DFT results

When Ca2FeSeCl4 (P-1) is calculated with r²SCAN+U+rVV10, the magnetic moment is 0.00 μB per formula unit.